Within DFT-r2SCAN, Gd3WO6(BO3) (P63) (at 600 K) is found to have an a-axis phonon thermal conductivity κph of 1.5 W m-1 K-1, a lattice contribution to the b-axis thermal conductivity of 1.5 W m-1 K-1 and a lattice thermal conductivity along the c axis of 1.9 W m-1 K-1.
CaY2ZrO6 (R3, no. 146) (at 300 kelvin) was studied in DFT-r2SCAN, where its phononic part of the thermal conductivity equals 9.3 W m-1 K-1, its monoisotopic lattice thermal conductivity equals 9.3 W m-1 K-1, its κL at 100 nm grain size equals 5.0 W m-1 K-1, its lattice heat diffusivity equals 3.9 mm²/s, its constant-volume heat capacity equals 2.37 MJ/(m³ K) and its heat-capacity-weighted anharmonic phonon linewidth as a percentage of frequency equals 1.8.
TiTa3O6 (R-3, no. 148) (at 600 kelvin) was studied in r2SCAN+U, where its phononic part of the thermal conductivity equals 5.0 W m-1 K-1, its monoisotopic lattice thermal conductivity equals 5.0 W m-1 K-1, its κL at 100 nm grain size equals 3.1 W m-1 K-1, its lattice heat diffusivity equals 1.7 mm²/s, its constant-volume heat capacity equals 2.96 MJ/(m³ K) and its heat-capacity-weighted anharmonic phonon linewidth as a percentage of frequency equals 2.5.
MnSc2SnO6 (R3, no. 146) (at 600 kelvin) was studied in r2SCAN+U, where its phononic part of the thermal conductivity equals 4.4 W m-1 K-1, its monoisotopic lattice thermal conductivity equals 4.4 W m-1 K-1, its κL at 100 nm grain size equals 3.2 W m-1 K-1, its lattice heat diffusivity equals 1.4 mm²/s, its constant-volume heat capacity equals 3.25 MJ/(m³ K) and its heat-capacity-weighted anharmonic phonon linewidth as a percentage of frequency equals 3.8.